Simulation summary

[r²SCAN+rVV10 with HSE06 band edges] Ba2SiSe4 in P21/m, K incorporated on the Ba sublattice, crystallographic site 2e, x/a = 0.3, y/b = 0.25, z/c = 0.58 (remark: further charges may be stable): zero phonon line (electron capture at charge 0) = 2.57 eV
[r²SCAN with HSE06 band edges] orthorhombic Bi2SiO5 in Cmc21, F incorporated on the O sublattice, Wyckoff site 8b, x = 0.25, y = 0.49, z = 0.22: zero phonon line (hole capture at charge 0) = 3.59 eV, relaxation energy (hole capture at charge 0) = 1.32 eV, mean phonon energy (hole capture at charge 0) = 42 meV, lower bound on the Huang Rhys factor (hole capture at charge 0) = 31.8, classical barrier to nonradiative capture (hole capture at charge 0) = 0.98 eV, emission peak if radiative (hole capture at charge 0) = 2.27 eV
[r²SCAN+rVV10 with HSE06 band edges] C10H8Cl4O6Pb in C2/c, H vacancy, 8f (0.23, 0.42, 0.75): zero phonon line (hole capture at charge 0) = 2.58 eV, relaxation energy (hole capture at charge 0) = 1.70 eV
[r²SCAN+rVV10 with HSE06 band edges] AgCu2NbSe4 in P-42m, Se vacancy (remark: further charges may be stable): zero phonon line (electron capture at charge +1) = 1.71 eV, relaxation energy (electron capture at charge +1) = 0.66 eV, mean phonon energy (electron capture at charge +1) = 7 meV, lower bound on the Huang Rhys factor (electron capture at charge +1) = 90.7, classical barrier to nonradiative capture (electron capture at charge +1) = 0.42 eV, emission peak if radiative (electron capture at charge +1) = 1.05 eV